Simulation summary

Compound, Space group, Functional, Result
LaPtSb, F-43m, r2SCAN, conventional cell volume 319.8 Å³; number of formula units Z 4; volume per atom 26.65 Å³
NiPt2Zr, I4/mmm, r2SCAN, conventional cell volume 122.8 Å³; number of formula units Z 2